We ran DFT-r2SCAN on CsHgHF6 in Cm and found that its number of electrons in occupied 5p states per Cs atom is 6.0, its occupied Cs 5p band centre relative to the VBM is -4.62 eV, its number of electrons in occupied 5d states per Hg atom is 9.1, its occupied Hg 5d band centre relative to the VBM is -6.56 eV, its number of electrons in occupied 1s states per H atom is 0.3 and its occupied H 1s band centre relative to the VBM is -5.23 eV.
When Tl3Er2TmS6 in C2/m is calculated with r2SCAN+rVV10, the number of electrons in occupied 6s states per Tl atom is 1.9, the occupied Tl 6s band centre relative to the VBM is -4.66 eV, the number of electrons in occupied 6p states per Tl atom is 0.9, the number of electrons in occupied 5d states per Er atom is 1.8, the number of electrons in occupied 5d states per Tm atom is 1.8 and the number of electrons in occupied 3p states per S atom is 4.7.
When CuScW2O8 in C2/c is calculated with DFT-r2SCAN, the number of electrons in occupied 2p states per O atom is 4.9 and the occupied O 2p band centre relative to the VBM is -5.17 eV.
When Bi2VSe4 (bismuth vanadium selenide) in C2/m, #12 is calculated with r2SCAN+rVV10, the number of electrons in occupied 6s states per Bi atom is 1.9, the occupied Bi 6s band centre relative to the VBM is -11.40 eV, the number of electrons in occupied 6p states per Bi atom is 2.3, the number of electrons in occupied 3d states per V atom is 3.8, the occupied V 3d band centre relative to the VBM is -1.17 eV and the number of electrons in occupied 4p states per Se atom is 4.6.